DFT-PBEsol run on MgCd2CuO4 (space group R3m) finished: volume of the unit cell (hexagonal axes, 24 atoms) = 329.8 Å³, volume per atom = 13.74 Å³
DFT-r2SCAN run on Cs2Sn4Se9 (space group C2) finished: unit-cell volume (Z = 2) = 1037 Å³
DFT-r2SCAN run on Rb3WO3F3 (space group R3) finished: unit cell volume (hexagonal axes, 30 atoms) = 571.2 Å³
DFT-r2SCAN run on BaCaSe (space group P4/nmm) finished: cell volume (Z = 4) = 478.9 Å³
rVV10 run on Pd3TeS2Se3 (space group P3m1) finished: unit cell volume (Z = 1) = 187.0 Å³, volume per atom = 20.78 Å³
PET-OMat-S (machine-learned potential) run on Ga4Al3N4As3 (space group Imm2) finished: unit-cell volume = 434.9 Å³, number of formula units Z = 2
DFT (LDA) run on Hf2TiNbGe2 (space group P-4m2) finished: unit cell volume (6 atoms) = 102.6 Å³, volume per atom = 17.11 Å³
rVV10 run on Cu2MnGeS4 (space group I-42m) finished: cell volume = 313.8 Å³, number of atoms in the cell = 16
PET-MAD-S 1.6 (machine-learned potential) run on Sb2S2Te (space group I4/mmm) finished: volume of the conventional unit cell = 256.2 Å³, number of formula units Z = 2
DFT-r2SCAN run on GdAu3Al7 (space group R-3c) finished: unit-cell volume (hexagonal axes, 66 atoms) = 1184 Å³
DFT-r2SCAN run on SrCo2Ge2 (space group I4/mmm) finished: volume of the conventional unit cell = 179.2 Å³, number of formula units Z = 2, volume per atom = 17.92 Å³
r²SCAN+rVV10 run on MgSn24S53 (space group Cm) finished: unit cell volume (156 atoms) = 3771 Å³
DFT-r2SCAN run on HfNbTiN3 (space group I4mm) finished: cell volume (12 atoms) = 129.2 Å³, volume per atom = 10.77 Å³
DFT-r2SCAN run on VNbO4 (space group P-4m2) finished: unit cell volume = 60.02 Å³, number of atoms in the cell = 6, volume per atom = 10.00 Å³
DFT-r2SCAN run on K2MgIn6 (space group P-3m1) finished: conventional cell volume = 265.1 Å³, number of formula units Z = 1
DFT-r2SCAN run on Ba3O2(O2) (space group Pnnm) finished: cell volume V = 273.4 Å³, number of formula units Z = 2, volume per atom = 19.53 Å³
vdW-DF2 run on ScPdP (space group P-62m) finished: unit cell volume (Z = 3) = 155.8 Å³
MS-PBEl run on BaBiPO6 (space group P312) finished: cell volume = 135.3 Å³, number of atoms in the cell = 9
BEEF-vdW run on Sc4ZrAg5 (space group P4/mmm) finished: unit cell volume = 206.6 Å³, number of formula units Z = 1
DFT-r2SCAN run on Hf3Cr2In3 (space group Immm) (remark: not the ground state) finished: volume of the unit cell (Z = 2) = 316.3 Å³
PET-OMat-S (machine-learned potential) run on NbPdS2 (space group P-6m2) finished: volume of the unit cell = 73.51 Å³, number of formula units Z = 1, volume per atom = 18.38 Å³
DFT-r2SCAN run on Mg5Sb4O15 (space group P1) finished: volume of the unit cell (24 atoms) = 261.1 Å³
DFT-PBEsol run on Ga8Sn (space group I4/mmm) finished: volume of the unit cell = 339.3 Å³, number of atoms in the cell = 18
MACE-MPA-0 (machine-learned potential) run on Mn2NF (space group R-3m) (remark: not the ground state) finished: cell volume V (hexagonal axes, Z = 3) = 177.9 Å³
DFT-r2SCAN run on PdPt5Ge3 (space group Amm2) finished: unit cell volume (18 atoms) = 277.5 Å³
SOGGA run on TaCo5 (space group C2/m) finished: unit cell volume (Z = 2) = 134.6 Å³, volume per atom = 11.22 Å³
DFT-PBEsol run on Y4CoNi3Sn2 (space group Cm) finished: cell volume V = 390.7 Å³, number of atoms in the cell = 20
vdW-DF3-opt2 run on tetragonal BaC2 (space group I4/mmm) finished: cell volume = 134.6 Å³, number of formula units Z = 2
BEEF-vdW run on SnMoS2Te2 (space group P-6m2) finished: unit cell volume (6 atoms) = 153.4 Å³
optB88-vdW run on In4AlP5 (space group R3m) finished: unit cell volume (hexagonal axes) = 772.0 Å³, number of formula units Z = 3
r²SCAN+U run on BaFeO3 (space group C2/m) finished: unit cell volume = 268.6 Å³, number of atoms in the cell = 20
DFT-PBEsol run on CaTa2O6 (space group C2/m) finished: conventional cell volume = 245.9 Å³, number of formula units Z = 2, volume per atom = 13.66 Å³